{"compound": "TaNbRu2", "space_group": "No. 123", "method": "DFT (PBEsol)", "orientation-averaged ρλ product [10⁻¹⁶ Ω m²]": 7.594, "in-plane ρ0 × λ (⊥ c) [10⁻¹⁶ Ω m²]": 7.774, "c-axis resistivity scaling figure of merit (ρ0λ) [10⁻¹⁶ Ω m²]": 7.259, "VRH Poisson's ratio": 0.345, "polycrystalline longitudinal elastic wave velocity vl [km/s]": 5.412, "transverse wave speed cT in a polycrystalline solid [km/s]": 2.635}
{"compound": "ZrMoN2", "space_group": "No. 187", "method": "DFT (PBEsol)", "orientation-averaged ρλ product [10⁻¹⁶ Ω m²]": 13.43, "in-plane ρ0 × λ (⊥ c) [10⁻¹⁶ Ω m²]": 12.26, "c-axis resistivity scaling figure of merit (ρ0λ) [10⁻¹⁶ Ω m²]": 16.62, "VRH Poisson's ratio": 0.305, "polycrystalline longitudinal elastic wave velocity vl [km/s]": 7.629, "transverse wave speed cT in a polycrystalline solid [km/s]": 4.041}
{"compound": "NbAl2Ir", "space_group": "No. 123", "method": "r2SCAN meta-GGA", "orientation-averaged ρλ product [10⁻¹⁶ Ω m²]": 11.45, "in-plane ρ0 × λ (⊥ c) [10⁻¹⁶ Ω m²]": 9.339, "c-axis resistivity scaling figure of merit (ρ0λ) [10⁻¹⁶ Ω m²]": 20.85, "VRH Poisson's ratio": 0.321, "polycrystalline longitudinal elastic wave velocity vl [km/s]": 5.661, "transverse wave speed cT in a polycrystalline solid [km/s]": 2.905}
{"compound": "AlB2-type vanadium diboride", "method": "r2SCAN meta-GGA", "orientation-averaged ρλ product [10⁻¹⁶ Ω m²]": 7.256, "in-plane ρ0 × λ (⊥ c) [10⁻¹⁶ Ω m²]": 7.962, "c-axis resistivity scaling figure of merit (ρ0λ) [10⁻¹⁶ Ω m²]": 6.162, "VRH Poisson's ratio": 0.163, "polycrystalline longitudinal elastic wave velocity vl [km/s]": 11.11, "transverse wave speed cT in a polycrystalline solid [km/s]": 7.050}
{"compound": "VNbCN", "space_group": "P3m1", "method": "DFT (PBEsol)", "orientation-averaged ρλ product [10⁻¹⁶ Ω m²]": 9.748, "in-plane ρ0 × λ (⊥ c) [10⁻¹⁶ Ω m²]": 9.871, "c-axis resistivity scaling figure of merit (ρ0λ) [10⁻¹⁶ Ω m²]": 9.511, "VRH Poisson's ratio": 0.288, "polycrystalline longitudinal elastic wave velocity vl [km/s]": 8.534, "transverse wave speed cT in a polycrystalline solid [km/s]": 4.654}